First-principles data

Calculations on PrPd2Hg4Tl3 [I4/mmm] with a learned potential, quasi-harmonic to first order, at constant pressure, on a structure that the potential relaxed and DFT didn't yield a MLIP-predicted specific heat at constant pressure at room temperature of 255 J/(mol K). Calculations on Ga3 La4 [I$\bar{4}$3d] with a learned potential, quasi-harmonic to first order, at constant pressure, on a structure that the potential relaxed and DFT didn't yield a MLIP-predicted specific heat at constant pressure at room temperature of 173.6 J/(mol K). With PET-OMAD, quasi-harmonic to first order, at constant pressure (on a structure that the potential relaxed and DFT didn't), we obtain for scandium arsenide (ScAs) [Fm$\bar{3}$m] a MLIP-predicted specific heat at constant pressure at room temperature of 47.4 J/(mol K). Calculations on Li4 O5 W1 [P$\bar{1}$] with a learned potential, quasi-harmonic to first order, at constant pressure, on a structure that the potential relaxed and DFT didn't yield a MLIP-predicted specific heat at constant pressure at room temperature of 193 J/(mol K). Calculations on Rb5I3BrCl [R3m] with a learned potential, quasi-harmonic to first order, at constant pressure, on a structure that the potential relaxed and DFT didn't yield a MLIP-predicted specific heat at constant pressure at room temperature of 259 J/(mol K). Calculations on La3 Pd3 Sb4 [I$\bar{4}$3d] with a learned potential, quasi-harmonic to first order, at constant pressure, on a structure that the potential relaxed and DFT didn't yield a MLIP-predicted specific heat at constant pressure at room temperature of 249 J/(mol K). Calculations on Rh2 Te3 [R$\bar{3}$] with PET-OMAD, quasi-harmonic to first order, at constant pressure (on a structure that the potential relaxed and DFT didn't) yield a MLIP-predicted specific heat at constant pressure at room temperature of 121.5 J/(mol K). With a learned potential, quasi-harmonic to first order, at constant pressure, on a structure that the potential relaxed and DFT didn't, we obtain for As4 Cu3 Nd4 Sb4 [P$\bar{4}$2m] a MLIP-predicted specific heat at constant pressure at room temperature of 369 J/(mol K). Calculations on Hg4 Na1 Tl2 Tm1 [Amm2] with a learned potential, quasi-harmonic to first order, at constant pressure, on a structure that the potential relaxed and DFT didn't yield a MLIP-predicted specific heat at constant pressure at room temperature of 210.4 J/(mol K). With a learned potential, quasi-harmonic to first order, at constant pressure, on a structure that the potential relaxed and DFT didn't, we obtain for YOs4P12 [Im-3] a MLIP-predicted specific heat at constant pressure at room temperature of 359 J/(mol K). With PET-OMAD, quasi-harmonic to first order, at constant pressure, on a structure that the potential relaxed and DFT didn't, we obtain for CaAuTl [P-62m] a MLIP-predicted specific heat at constant pressure at room temperature of 76.2 J/(mol K). With PET-MAD, quasi-harmonic to first order, at constant pressure (on a structure that the potential relaxed and DFT didn't), we obtain for HfTi2C [Cmmm] a MLIP-predicted specific heat at constant pressure at room temperature of 82.8 J/(mol K). Calculations on Al3 B1 Ta2 Zr3 [P6$_3$/mcm] with a learned potential, quasi-harmonic to first order, at constant pressure, on a structure that the potential relaxed and DFT didn't yield a MLIP-predicted specific heat at constant pressure at room temperature of 200.7 J/(mol K). With a learned potential, quasi-harmonic to first order, at constant pressure, on a structure that the potential relaxed and DFT didn't, we obtain for Ag4 Ca1 Zn8 [I4/mmm] a MLIP-predicted specific heat at constant pressure at room temperature of 328 J/(mol K). With a learned potential, quasi-harmonic to first order, at constant pressure, on a structure that the potential relaxed and DFT didn't, we obtain for Au1 K6 Na1 Se3 [P6$_3$mc] a MLIP-predicted specific heat at constant pressure at room temperature of 275 J/(mol K). With a learned potential, quasi-harmonic to first order, at constant pressure, on a structure that the potential relaxed and DFT didn't, we obtain for La1 Ni1 Si1 [P2$_1$3] a MLIP-predicted specific heat at constant pressure at room temperature of 69.6 J/(mol K).